formula	space group	method	remark	magnetic moment [μB per formula unit]
triclinic MgCdCoAs2O8	P1, #1	r²SCANh	another spin order may be lower	3.00
PbB2O4	Pbcn	r²SCAN	-	0.00
tetragonal V2RuB2	P4/mbm, #127	r²SCAN	-	0.69
orthorhombic LaCo2P	Cmmm, #65	PBEsol	-	0.14